{"compound": "zirconium ruthenium platinum antimonide (Zr₂RuPtSb₂)", "space_group": "I-42d", "system": "holes in the valence band", "method": "HSE06 with spin–orbit coupling", "thermopower S with 1e+18 carriers/cm³ at 900 K [uV/K]": 752, "thermopower S with 1e+19 carriers/cm³ at 900 K [uV/K]": 554, "thermopower S with 1e+20 carriers/cm³ at 900 K [uV/K]": 361, "thermopower S with 1e+21 carriers/cm³ at 900 K [uV/K]": 192}
{"compound": "zirconium titanium nickel arsenide (ZrTi₂Ni₄As₄)", "space_group": "Pm", "system": "n-type conduction", "method": "r²SCAN with spin–orbit coupling", "remark": "The undoped crystal's own electrons and holes change the coefficient by 10 μV/K or more up to 10²¹ per cm³ at 300 K, up to 10²¹ at 600 K and up to 10²¹ at 900 K, and the second set's often at heavier doping and lower temperature too. Those values hang on the overlap, and on giving electrons and holes the same relaxation time. r2SCAN can close a real gap. HSE06 gives these bands no gap", "thermopower S with 1e+18 carriers/cm³ at 900 K [uV/K]": -2, "thermopower S with 1e+19 carriers/cm³ at 900 K [uV/K]": -2, "thermopower S with 1e+20 carriers/cm³ at 900 K [uV/K]": -4, "thermopower S with 1e+21 carriers/cm³ at 900 K [uV/K]": -22}
{"compound": "magnesium mercury oxide (MgHgO₂)", "space_group": "C2/c", "system": "holes in the valence band", "method": "r²SCAN with spin–orbit coupling", "thermopower S with 1e+18 carriers/cm³ at 900 K [uV/K]": 776, "thermopower S with 1e+19 carriers/cm³ at 900 K [uV/K]": 578, "thermopower S with 1e+20 carriers/cm³ at 900 K [uV/K]": 381, "thermopower S with 1e+21 carriers/cm³ at 900 K [uV/K]": 193}
{"compound": "monoclinic ZrO₂", "space_group": "P2₁/c", "system": "n-type conduction", "method": "r²SCAN with spin–orbit coupling", "thermopower S with 1e+18 carriers/cm³ at 900 K [uV/K]": -761, "thermopower S with 1e+19 carriers/cm³ at 900 K [uV/K]": -562, "thermopower S with 1e+20 carriers/cm³ at 900 K [uV/K]": -365, "thermopower S with 1e+21 carriers/cm³ at 900 K [uV/K]": -179}
{"compound": "barium palladium arsenide (BaPdAs₂)", "space_group": "Cmcm", "system": "n-type conduction", "method": "r²SCAN with spin–orbit coupling", "remark": "The undoped crystal's own electrons and holes change the coefficient by 10 μV/K or more up to 10²¹ per cm³ at 300 K, up to 10²¹ at 600 K and up to 10²¹ at 900 K, and the second set's often at heavier doping and lower temperature too. Those values, of which some even have their sign reversed, hang on the overlap, and on giving electrons and holes the same relaxation time. r2SCAN can close a real gap", "thermopower S with 1e+18 carriers/cm³ at 900 K [uV/K]": -5, "thermopower S with 1e+19 carriers/cm³ at 900 K [uV/K]": -5, "thermopower S with 1e+20 carriers/cm³ at 900 K [uV/K]": -5, "thermopower S with 1e+21 carriers/cm³ at 900 K [uV/K]": -10}
{"compound": "Rb₂P₂S₆", "space_group": "Immm", "system": "holes in the valence band", "method": "HSE06 with spin–orbit coupling", "thermopower S with 1e+18 carriers/cm³ at 900 K [uV/K]": 732, "thermopower S with 1e+19 carriers/cm³ at 900 K [uV/K]": 534, "thermopower S with 1e+20 carriers/cm³ at 900 K [uV/K]": 336, "thermopower S with 1e+21 carriers/cm³ at 900 K [uV/K]": 147}
{"compound": "TeSe₂O₆", "space_group": "P2₁/c", "system": "holes in the valence band", "method": "HSE06 with spin–orbit coupling", "thermopower S with 1e+18 carriers/cm³ at 900 K [uV/K]": 662, "thermopower S with 1e+19 carriers/cm³ at 900 K [uV/K]": 464, "thermopower S with 1e+20 carriers/cm³ at 900 K [uV/K]": 269, "thermopower S with 1e+21 carriers/cm³ at 900 K [uV/K]": 92}
{"compound": "barium lanthanum aluminum oxide (BaLaAlO₄)", "space_group": "P2₁2₁2₁", "system": "n-type conduction", "method": "r²SCAN with spin–orbit coupling", "thermopower S with 1e+18 carriers/cm³ at 900 K [uV/K]": -780, "thermopower S with 1e+19 carriers/cm³ at 900 K [uV/K]": -582, "thermopower S with 1e+20 carriers/cm³ at 900 K [uV/K]": -384, "thermopower S with 1e+21 carriers/cm³ at 900 K [uV/K]": -192}
{"compound": "PdV2O6", "space_group": "C2/c", "system": "holes", "method": "HSE06 with spin–orbit coupling", "thermopower S with 1e+18 carriers/cm³ at 900 K [uV/K]": 741, "thermopower S with 1e+19 carriers/cm³ at 900 K [uV/K]": 542, "thermopower S with 1e+20 carriers/cm³ at 900 K [uV/K]": 345, "thermopower S with 1e+21 carriers/cm³ at 900 K [uV/K]": 154}
{"compound": "Ba2Ti3O8", "space_group": "C2/m", "system": "holes", "method": "r²SCAN with spin–orbit coupling", "thermopower S with 1e+18 carriers/cm³ at 900 K [uV/K]": 827, "thermopower S with 1e+19 carriers/cm³ at 900 K [uV/K]": 629, "thermopower S with 1e+20 carriers/cm³ at 900 K [uV/K]": 431, "thermopower S with 1e+21 carriers/cm³ at 900 K [uV/K]": 237}
{"compound": "zirconium tin fluoride (ZrSnF₆)", "space_group": "Fm-3m", "system": "n-type conduction", "method": "r²SCAN with spin–orbit coupling", "thermopower S with 1e+18 carriers/cm³ at 900 K [uV/K]": -778, "thermopower S with 1e+19 carriers/cm³ at 900 K [uV/K]": -579, "thermopower S with 1e+20 carriers/cm³ at 900 K [uV/K]": -381, "thermopower S with 1e+21 carriers/cm³ at 900 K [uV/K]": -185}
{"compound": "Th₂N₂S", "space_group": "P-3m1", "system": "holes in the valence band", "method": "r²SCAN with spin–orbit coupling", "thermopower S with 1e+18 carriers/cm³ at 900 K [uV/K]": 734, "thermopower S with 1e+19 carriers/cm³ at 900 K [uV/K]": 536, "thermopower S with 1e+20 carriers/cm³ at 900 K [uV/K]": 337, "thermopower S with 1e+21 carriers/cm³ at 900 K [uV/K]": 141}
{"compound": "indium gallium nitride (InGa₂N₃)", "space_group": "Cmc2₁", "system": "holes in the valence band", "method": "HSE06 with spin–orbit coupling", "thermopower S with 1e+18 carriers/cm³ at 900 K [uV/K]": 758, "thermopower S with 1e+19 carriers/cm³ at 900 K [uV/K]": 560, "thermopower S with 1e+20 carriers/cm³ at 900 K [uV/K]": 363, "thermopower S with 1e+21 carriers/cm³ at 900 K [uV/K]": 176}
{"compound": "Ag₆Mo₂O₇ClF₃", "space_group": "P3m1", "system": "n-type conduction", "method": "r²SCAN with spin–orbit coupling", "thermopower S with 1e+18 carriers/cm³ at 900 K [uV/K]": -621, "thermopower S with 1e+19 carriers/cm³ at 900 K [uV/K]": -423, "thermopower S with 1e+20 carriers/cm³ at 900 K [uV/K]": -231, "thermopower S with 1e+21 carriers/cm³ at 900 K [uV/K]": -71}
{"compound": "AuSb2S2", "space_group": "P21/m", "system": "electrons", "method": "HSE06 with spin–orbit coupling", "thermopower S with 1e+18 carriers/cm³ at 900 K [uV/K]": 5, "thermopower S with 1e+19 carriers/cm³ at 900 K [uV/K]": 5, "thermopower S with 1e+20 carriers/cm³ at 900 K [uV/K]": 5, "thermopower S with 1e+21 carriers/cm³ at 900 K [uV/K]": 3}
{"compound": "K3YV2O8", "space_group": "P-3m1", "system": "electrons", "method": "r²SCAN with spin–orbit coupling", "thermopower S with 1e+18 carriers/cm³ at 900 K [uV/K]": -772, "thermopower S with 1e+19 carriers/cm³ at 900 K [uV/K]": -574, "thermopower S with 1e+20 carriers/cm³ at 900 K [uV/K]": -377, "thermopower S with 1e+21 carriers/cm³ at 900 K [uV/K]": -186}